First-principles data

r²SCAN+rVV10 predicts that orthorhombic La3ScSb2 (No. 71) has an absorption of a small sphere in water (400 to 700 nm) of 17 μm²/μm³ and an absorption of a small sphere in water (700 to 1350 nm) of 8.5 μm²/μm³. DFT (r2SCAN) predicts that orthorhombic SrAu10Bi (No. 47) has an absorption of a small sphere in water (400 to 700 nm) of 22 μm²/μm³ and an absorption of a small sphere in water (700 to 1350 nm) of 4.4 μm²/μm³.